## Ba1 F5 Gd1 [C2/c, No. 15]
DFT (r2SCAN) results
Gd quadrupolar coupling magnitude: 307 MHz
position of the highest-frequency peak in the gadolinium NQR spectrum: 165 MHz

## Br8 Co2 Cs1 Sr1 [P-1, No. 2]
r2SCAN+U+rVV10 results
Sr quadrupolar coupling magnitude: 11.1 MHz
position of the highest-frequency peak in the strontium NQR spectrum: 1.74 MHz
EFG tensor eigenvalue V<sub>zz</sub> for Co: -3.50 ×10²¹ V/m²
Co quadrupolar asymmetry parameter η<sub>Q</sub>: 0.56
Co quadrupolar coupling magnitude: 35.5 MHz
position of the highest-frequency peak in the cobalt NQR spectrum: 7.37 MHz

## C6H9N3S3 [P63/m]
r2SCAN+rVV10 results
S quadrupolar coupling magnitude: 34.1 MHz
position of the highest-frequency peak in the sulfur NQR spectrum: 19.3 MHz

## C10H6O2S2 [P21/c]
r2SCAN+rVV10 results
S quadrupolar coupling magnitude: 26.5 MHz
position of the highest-frequency peak in the sulfur NQR spectrum: 13.5 MHz

## Au1 K1 S3 Zr1 [P2<sub>1</sub>/m, No. 11]
DFT (r2SCAN) results
Zr quadrupolar coupling magnitude: 19.0 MHz
position of the highest-frequency peak in the zirconium NQR spectrum: 5.12 MHz

## Ba1 Bi1 Pd1 Sn1 [Cmcm, No. 63]
r2SCAN+rVV10 results
Pd quadrupolar coupling magnitude: 25.5 MHz
position of the highest-frequency peak in the palladium NQR spectrum: 7.03 MHz
EFG tensor eigenvalue V<sub>zz</sub> for Sn: -12.3 ×10²¹ V/m²
Sn quadrupolar asymmetry parameter η<sub>Q</sub>: 0.34
EFG tensor eigenvalue V<sub>zz</sub> for Bi: -72.8 ×10²¹ V/m²
Bi quadrupolar asymmetry parameter η<sub>Q</sub>: 0.25

## La5 Mg2 Ru3 [I2<sub>1</sub>3, No. 199]
DFT (r2SCAN) results
Ru quadrupolar coupling magnitude: 157 MHz
position of the highest-frequency peak in the ruthenium NQR spectrum: 45.1 MHz

## Ga1 La2 Pd3 Sn4 [P-4m2, No. 115]
DFT (r2SCAN) results
Ga quadrupolar coupling magnitude: 21.6 MHz
position of the highest-frequency peak in the gallium NQR spectrum: 10.8 MHz

## Cu1 Mn1 Pd2 [I4/mmm, No. 139]
DFT (r2SCAN) results
Pd quadrupolar coupling magnitude: 83.6 MHz
position of the highest-frequency peak in the palladium NQR spectrum: 25.1 MHz
EFG tensor eigenvalue V<sub>zz</sub> for Cu: -1.80 ×10²¹ V/m²
Cu quadrupolar asymmetry parameter η<sub>Q</sub>: 0.00
Cu quadrupolar coupling magnitude: 9.60 MHz
position of the highest-frequency peak in the copper NQR spectrum: 4.80 MHz

## Ca2CuAu6 [P-3m1]
DFT (r2SCAN) results
Cu quadrupolar coupling magnitude: 16.4 MHz
position of the highest-frequency peak in the copper NQR spectrum: 8.19 MHz

## Al1 Co2 Ge2 [P-3m1, No. 164]
DFT (r2SCAN) results
Al quadrupolar coupling magnitude: 14.5 MHz
position of the highest-frequency peak in the aluminum NQR spectrum: 4.35 MHz
EFG tensor eigenvalue V<sub>zz</sub> for Ge: -11.2 ×10²¹ V/m²
Ge quadrupolar asymmetry parameter η<sub>Q</sub>: 0.00
Ge quadrupolar coupling magnitude: 53.1 MHz
position of the highest-frequency peak in the germanium NQR spectrum: 8.85 MHz

## As2 Cu1 Ni1 [P-3m1, No. 164]
DFT (r2SCAN) results
Cu quadrupolar coupling magnitude: 18.3 MHz
position of the highest-frequency peak in the copper NQR spectrum: 9.16 MHz
EFG tensor eigenvalue V<sub>zz</sub> for As: 4.74 ×10²¹ V/m²
As quadrupolar asymmetry parameter η<sub>Q</sub>: 0.00
As quadrupolar coupling magnitude: 35.7 MHz
position of the highest-frequency peak in the arsenic NQR spectrum: 17.8 MHz

## Ga1 La1 O2 S1 [P4mm, No. 99]
DFT (r2SCAN) results
Ga quadrupolar coupling magnitude: 1.15 MHz
position of the highest-frequency peak in the gallium NQR spectrum: 0.576 MHz
EFG tensor eigenvalue V<sub>zz</sub> for O: 8.23 ×10²¹ V/m²
O quadrupolar asymmetry parameter η<sub>Q</sub>: 0.55
O quadrupolar coupling magnitude: 5.09 MHz
position of the highest-frequency peak in the oxygen NQR spectrum: 1.45 MHz

## Ba1 Ni4 P4 Sc1 [P4/mmm, No. 123]
DFT (r2SCAN) results
Sc quadrupolar coupling magnitude: 4.72 MHz
position of the highest-frequency peak in the scandium NQR spectrum: 1.01 MHz
EFG tensor eigenvalue V<sub>zz</sub> for Ni: -1.25 ×10²¹ V/m²
Ni quadrupolar asymmetry parameter η<sub>Q</sub>: 0.78
Ni quadrupolar coupling magnitude: 4.91 MHz
position of the highest-frequency peak in the nickel NQR spectrum: 2.70 MHz

## In1 Pd3 Ti1 [C2/c, No. 15]
DFT (r2SCAN) results
In quadrupolar coupling magnitude: 41.8 MHz
position of the highest-frequency peak in the indium NQR spectrum: 6.65 MHz

## Mn2 Ni9 Zr1 [P4/mmm, No. 123]
DFT (r2SCAN) results
Mn quadrupolar coupling magnitude: 2.18 MHz
position of the highest-frequency peak in the manganese NQR spectrum: 0.653 MHz

## Cl5 K2 Li1 Mn1 [Cmc2<sub>1</sub>, No. 36]
r2SCAN+U+rVV10 results
Mn quadrupolar coupling magnitude: 12.5 MHz
position of the highest-frequency peak in the manganese NQR spectrum: 3.45 MHz

## Sr3GaAlGe2 [Imm2]
DFT (r2SCAN) results
Al quadrupolar coupling magnitude: 3.60 MHz
position of the highest-frequency peak in the aluminum NQR spectrum: 1.02 MHz

## La3Mg3PdAu2 [P-62m]
DFT (r2SCAN) results
Mg quadrupolar coupling magnitude: 2.41 MHz
position of the highest-frequency peak in the magnesium NQR spectrum: 0.679 MHz

## SrTiRhP2 [I-4m2]
DFT (r2SCAN) results
Ti quadrupolar coupling magnitude: 24.5 MHz
position of the highest-frequency peak in the titanium NQR spectrum: 5.25 MHz
EFG tensor eigenvalue V<sub>zz</sub> for Rh: 5.01 ×10²¹ V/m²
Rh quadrupolar asymmetry parameter η<sub>Q</sub>: 0.00
EFG tensor eigenvalue V<sub>zz</sub> for P: 4.55 ×10²¹ V/m²
P quadrupolar asymmetry parameter η<sub>Q</sub>: 0.76

## Hg1 O6 Sr1 Ti2 [C2/c, No. 15]
DFT (r2SCAN) results
Ti quadrupolar coupling magnitude: 13.4 MHz
position of the highest-frequency peak in the titanium NQR spectrum: 2.74 MHz

## La2 Mo2 O7 [Pnnm, No. 58]
r2SCAN+U results
Mo quadrupolar coupling magnitude: 5.17 MHz
position of the highest-frequency peak in the molybdenum NQR spectrum: 1.53 MHz

## Ge3 Ni1 Pd4 Sr2 [P-4m2, No. 115]
DFT (r2SCAN) results
Ni quadrupolar coupling magnitude: 5.74 MHz
position of the highest-frequency peak in the nickel NQR spectrum: 3.13 MHz

## K2ZrS3 [Cmcm]
r2SCAN+rVV10 results
Zr quadrupolar coupling magnitude: 14.9 MHz
position of the highest-frequency peak in the zirconium NQR spectrum: 4.21 MHz